Crystal; Symmetry; System; Theory; Remark; Result; expt.
rock-salt NaF; -; -; SCAN; -; "elastic stiffness constant C11 132 GPa; elastic stiffness constant C12 23.4 GPa; elastic stiffness constant C13 23.4 GPa"; C11 = 96.3 GPa (300 K), C12 = 24.4 GPa (single crystal, 298 K)
Ta4Ti3; P6/mmm; -; DFT-r2SCAN; doubtful: the cell is unstable against strain in DFT; "elastic stiffness constant C11 187.7 GPa; elastic stiffness constant C12 102.2 GPa; elastic stiffness constant C13 150.0 GPa; elastic stiffness constant C33 260.9 GPa; elastic stiffness constant C44 -83.60 GPa"; -
LaBr2I; R-3m; -; rVV10; doubtful: the cell is unstable against strain in DFT; "elastic stiffness constant C11 45.15 GPa; elastic stiffness constant C12 57.38 GPa; elastic stiffness constant C13 13.61 GPa; elastic stiffness constant C33 25.82 GPa; elastic stiffness constant C44 10.13 GPa"; -
blythite (Mn5Si3O12); -; -; DFT-PBE; in the listed cell's axes, as a mean over any domains of the calculated I4_1/acd structure; "elastic stiffness constant C11 209 GPa; elastic stiffness constant C12 98.9 GPa; elastic stiffness constant C13 98.9 GPa; elastic stiffness constant C33 209 GPa; elastic stiffness constant C44 41.8 GPa; elastic stiffness constant C66 41.8 GPa"; -
LiZrRuP; F-43m; -; SevenNet-0+D3(BJ) (machine-learned potential); -; "elastic stiffness constant C11 156.5 GPa; elastic stiffness constant C12 157.9 GPa; elastic stiffness constant C44 -50.65 GPa"; -
BaPtS3; P6_3/mmc; -; PET-OMat-S (machine-learned potential); -; "elastic stiffness constant C11 78.76 GPa; elastic stiffness constant C12 31.35 GPa; elastic stiffness constant C13 16.43 GPa; elastic stiffness constant C33 86.59 GPa; elastic stiffness constant C44 -13.39 GPa"; -
LaPtGe2As; I4mm; -; SevenNet-l3i5 (machine-learned potential); doubtful: it relaxed to a cell whose proportions differ from the given one's by over 8%; "elastic stiffness constant C11 116.7 GPa; elastic stiffness constant C12 90.86 GPa; elastic stiffness constant C13 68.20 GPa; elastic stiffness constant C33 75.75 GPa; elastic stiffness constant C44 -20.22 GPa"; -
Cu2CdO4; I4_1/amd; -; PET-OMat-S (machine-learned potential); -; "elastic stiffness constant C11 157.9 GPa; elastic stiffness constant C12 29.05 GPa; elastic stiffness constant C13 25.48 GPa; elastic stiffness constant C33 40.66 GPa; elastic stiffness constant C44 15.88 GPa"; -
GdCuF6; R-3m; -; SevenNet-0 (machine-learned potential); -; "elastic stiffness constant C11 -189.4 GPa; elastic stiffness constant C12 385.7 GPa; elastic stiffness constant C13 89.34 GPa; elastic stiffness constant C33 201.5 GPa; elastic stiffness constant C44 -40.70 GPa"; -
Ba2ZrO2Se2; I4/mmm; in the unit cell of Sr2ZrO2Se2; SevenNet-0 (machine-learned potential); -; "elastic stiffness constant C11 223.7 GPa; elastic stiffness constant C12 124.1 GPa; elastic stiffness constant C13 53.08 GPa; elastic stiffness constant C33 171.7 GPa; elastic stiffness constant C44 -3.63 GPa"; -